First-principles data

We ran r²SCAN+rVV10 on trigonal SnCu2Tl3Br9 (No. 164) and found that its energy above hull is 43 meV/atom, its cohesive energy is 2.86 eV/atom, its states at Fermi level is 0.22 per eV per atom, its unenhanced Sommerfeld coefficient is 7.8 mJ/(mol K²), its density is 6.15 g/cm³ and its formation energy with spin-orbit coupling is -0.678 eV/atom.

When tetragonal RuNi2Mo (No. 119) is calculated with r2SCAN, the energy above hull is 48 meV/atom, the cohesive energy is 5.31 eV/atom, the states at Fermi level is 0.85 per eV per atom, the unenhanced Sommerfeld coefficient is 8.04 mJ/(mol K²) and the density is 10.44 g/cm³.

When cubic ZnCu4Y (No. 216) is calculated with r2SCAN, the energy above hull is 14 meV/atom, the cohesive energy is 3.76 eV/atom, the states at Fermi level is 0.43 per eV per atom, the unenhanced Sommerfeld coefficient is 6.06 mJ/(mol K²) and the density is 7.79 g/cm³.

When orthorhombic Cu3Ni (No. 44) is calculated with r2SCAN, the energy above hull is 39 meV/atom, the cohesive energy is 4.04 eV/atom, the states at Fermi level is 0.49 per eV per atom, the unenhanced Sommerfeld coefficient is 4.60 mJ/(mol K²) and the density is 9.29 g/cm³.

When trigonal BiS (No. 164) is calculated with r²SCAN+rVV10, the energy above hull is 40 meV/atom, the cohesive energy is 3.15 eV/atom, the states at Fermi level is 0.09 per eV per atom, the unenhanced Sommerfeld coefficient is 0.40 mJ/(mol K²), the density is 7.25 g/cm³ and the formation energy with spin-orbit coupling is -0.252 eV/atom. In experiments on BiS (phase not stated), the density is 7.7 g/cm³.

When monoclinic PtNb6Ti2 (No. 12) is calculated with r2SCAN, the energy above hull is 77 meV/atom, the cohesive energy is 6.17 eV/atom, the states at Fermi level is 1.09 per eV per atom, the unenhanced Sommerfeld coefficient is 23.13 mJ/(mol K²), the density is 9.06 g/cm³ and the formation energy with spin-orbit coupling is -0.215 eV/atom.

We ran r2SCAN on orthorhombic Ag3YLa (No. 63) and found that its energy above hull is 27 meV/atom, its cohesive energy is 3.61 eV/atom, its states at Fermi level is 0.90 per eV per atom, its unenhanced Sommerfeld coefficient is 10.60 mJ/(mol K²) and its density is 7.39 g/cm³.

We ran r2SCAN on monoclinic Zn7Pt4Ca3 (No. 12) and found that its energy above hull is 27 meV/atom, its cohesive energy is 3.48 eV/atom, its states at Fermi level is 0.39 per eV per atom, its unenhanced Sommerfeld coefficient is 12.9 mJ/(mol K²), its density is 8.88 g/cm³ and its formation energy with spin-orbit coupling is -0.654 eV/atom.